First-principles data

| Formula | Space group | Case | Theory | Remark | Result | experiment |
|---|---|---|---|---|---|---|
| Cs<sub>3</sub>Li<sub>2</sub>P<sub>2</sub>Rb | Pm | -3% uniaxial strain along [100] | rev-vdW-DF2 | - | calculated smallest direct gap 0.859 eV | - |
| ClHoO<sub>3</sub>Te | Pnma | - | r²SCAN | 4f levels left out | energy above hull 0.0 meV/atom; density 5.40 g/cm³; formation energy with spin-orbit coupling -2.352 eV/atom | - |
| KHC5O4S2 | P21/c | - | r2SCAN+rVV10 | - | electrons per atom (filled shells, K 3p) 6.0; band centre from the valence band top (filled shells, K 3p) -13.17 eV; electrons per atom (filled shells, H 1s) 0.4; band centre from the valence band top (filled shells, H 1s) -10.58 eV; electrons per atom (filled shells, C 2p) 2.1; band centre from the valence band top (filled shells, C 2p) -6.65 eV | - |
| Co<sub>8</sub>Sc<sub>3</sub>Zr | R3m | - | r²SCAN | - | log moment slope with log volume 1.58; hydrostatic bulk modulus 145 GPa | - |
| UPt5 | F-43m | - | r²SCAN | - | volume 17.4 Å³/atom | - |
| As<sub>2</sub>CoLaRh | P4/nmm | - | r²SCAN | - | colour CIELAB (L*) 70; colour CIELAB (a*) 1; colour CIELAB (b*) 1; colour CIELAB (C*) 1 | - |
| BaF<sub>8</sub>Hg<sub>2</sub> | I422 | - | r²SCAN | - | calculated least direct gap 1.07 eV; calculated band gap with spin-orbit coupling 0.96 eV | - |
| In<sub>2</sub>Sn<sub>2</sub>Sr<sub>3</sub> | C2/m | - | r²SCAN | - | nearest neighbours (In–Sn) 2.85 Å; nearest neighbours (Sr–In) 3.41 Å | - |
| α-Ga2O3 | R-3c | - | r²SCAN | - | energy of formation -2.07 eV/atom | Ga2O3 (β, C2/m): formation enthalpy = -260.3 kcal/mol (298 K) |
| InAlPSb | R3m | (11-20) surface, 6.3 Å film | r²SCAN | - | surface ionization energy 5.19 eV | - |
| I<sub>3</sub>In | P-3 | - | r²SCAN | - | density 5.09 g/cm³; energy above competing phases 29 meV/atom; cohesive energy 2.14 eV/atom | I3In (P21/c): cohesive energy = 2.06 eV per atom (heats of formation); I3In (monoclinic, P21/c): density = 4.69 g/cm³ (298 K) |
| BaGe<sub>3</sub>Se<sub>4</sub> | Pm | - | r2SCAN+rVV10 | - | elastic constant (C44) 26.3 GPa; elastic constant (C55) 16.6 GPa; elastic constant (C66) 31.7 GPa; elastic constant (C15) -3.0 GPa; elastic constant (C25) 2.9 GPa; elastic constant (C35) 1.2 GPa | - |
| B<sub>4</sub>KLi<sub>3</sub>O<sub>8</sub> | R-3 | - | r²SCAN | - | energy above hull 0.0 meV/atom; cohesive energy 5.86 eV/atom; density 2.39 g/cm³ | - |
| Mo<sub>3</sub>S<sub>6</sub>Te<sub>2</sub>W | P-6m2 | electrons in the conduction band | r2SCAN+SOC | The undoped crystal's own electrons and holes change the coefficient by 10 μV/K or more up to 10²⁰ per cm³ at 300 K, up to 10²⁰ at 600 K and up to 10²¹ at 900 K, and the second set's often at heavier doping and lower temperature too. Those values, of which some even have their sign reversed, hang on the overlap, and on giving electrons and holes the same relaxation time. r2SCAN can close a real gap | Seebeck coefficient at 600 K (doping 1e+18 per cm³) 10 μV/K; Seebeck coefficient at 600 K (doping 1e+19 per cm³) 8 μV/K; Seebeck coefficient at 600 K (doping 1e+20 per cm³) -9 μV/K; Seebeck coefficient at 600 K (doping 1e+21 per cm³) -53 μV/K | - |
| AsPtSr | P6<sub>3</sub>/mmc | - | r²SCAN | - | energy of formation -1.15 eV/atom | - |
| amorphous Zn74In16W10 oxide | - | - | r2SCAN+rVV10 | a learned potential made the glass | density 6.305 g/cm³; Young's modulus 96.340 GPa; mean coordination of the cations 4.639; mean bond length 2.010 Å; formation energy -1.724 eV/atom | - |